{"compound": "AuCu₁₅Ba₁₆O₂₄", "space_group": "#8", "method": "r2SCANh", "net magnetic moment [μB per formula unit]": 0.00}
{"compound": "Ba₇CaO₁₆", "space_group": "#139", "method": "r2SCAN", "net magnetic moment [μB per formula unit]": 0.00}